{"formula": "Cu3Zn2Al2", "sg": "R-3m", "xc": "r2SCAN", "magnitude of the Al quadrupole coupling constant [MHz]": 4.92, "max. NQR freq. (Al) [MHz]": 1.48}
{"formula": "CrO7P2Sr", "sg": "P2_1/c", "case": "(011) surface plane, outermost layer Sr, subsurface a half layer of O, Cr and O, from the bulk band edges", "xc": "HSE06", "valence band maximum below the vacuum level [eV]": 4.59}
{"formula": "strontium nickel fluoride (SrNi2F6)", "sg": "P-31m", "xc": "r2SCAN+U", "V/N [Å³/atom]": 13.9}
{"formula": "Ba-Au-Al compound Ba2Au5Al5", "sg": "Amm2", "xc": "r2SCAN", "elastic tensor component C11 [GPa]": 122, "elastic tensor component C12 [GPa]": 50.1, "elastic tensor component C13 [GPa]": 58.7, "elastic tensor component C22 [GPa]": 130, "elastic tensor component C23 [GPa]": 69.8, "elastic tensor component C33 [GPa]": 125}
{"formula": "terbium nickel carbide (Tb4Ni13C4)", "sg": "Cmmm", "xc": "r2SCAN", "ρλ product along the least favorable axis [×10⁻¹⁶ Ω m²]": 29.4}
{"formula": "La2Si2O7", "sg": "P1", "case": "O vacancy, site 1a at 0.64 0.04 0.01", "xc": "r2SCAN with HSE06 band edges", "remark": "further charges may be stable", "zero-phonon line for hole capture in charge state 0 [eV]": 3.24, "relaxation energy E_rel (hole capture, initial charge 0) [eV]": 1.37, "mean phonon energy of the q → q + 1 hole-capture transition with q = 0 [meV]": 69, "lower-bound estimate of the Huang–Rhys parameter S for hole trapping in charge state 0": 20.0, "classical activation energy for non-radiative capture of a hole by the defect with charge 0 [eV]": 0.64, "E_em (radiative h⁺ capture, initial charge 0) [eV]": 1.87}
{"formula": "Ca2LaMoO6", "sg": "P21/c", "xc": "r2SCAN+U", "first-order pressure coefficient of the electronic gap [meV/GPa]": -3.8, "calculated band gap volume deformation potential [eV]": 0.51, "calculated dE_g^dir/d ln V [eV]": 0.49, "d ln M/d ln V": 0.36, "K [GPa]": 133}
{"formula": "TiSn4O10", "sg": "P-1", "xc": "r2SCAN", "net magnetization [Bohr magnetons per atom]": 0.00}
{"formula": "AgCN4H4", "sg": "P-1", "xc": "r2SCAN+rVV10", "N–H nearest-neighbor distance [angstrom]": 1.02, "C–H nearest-neighbor distance [angstrom]": 1.09, "closest N–N contact distance [angstrom]": 1.17, "Ag–N nearest-neighbor distance [angstrom]": 2.22}
{"formula": "Rh(001) on Ga2O3(11−20) (corundum structure)", "xc": "r2SCAN+rVV10", "remark": "this method failed a lab check: a work of adhesion's change between two substrates", "work of separation (WoS) [J/m²]": 1.93, "adhesion energy W_ad (capped at twice the metal's surface energy) [J/m²]": 1.93, "Young–Dupré contact angle [deg]": 112}
{"formula": "Pt-Cu compound PtCu8", "sg": "I4/mmm", "xc": "r2SCAN", "elastic tensor component C11 [GPa]": 276, "elastic tensor component C12 [GPa]": 99.3, "elastic tensor component C13 [GPa]": 153, "elastic tensor component C33 [GPa]": 217, "elastic tensor component C44 [GPa]": 97.2, "elastic tensor component C66 [GPa]": 31.4}
{"formula": "PbO", "sg": "P213", "xc": "r2SCAN", "lowest zone-centre optic mode frequency (negative when imaginary) [cm^-1]": 66.25, "Tr(κ_L)/3 at 300 K [W/mK]": 5.523, "average κ_L at 300 K (isotopically pure) [W/mK]": 5.534, "expt.": "PbO (phase not stated): thermal conductivity = 2.9 W/(m K) (polycrystal, 311 K)"}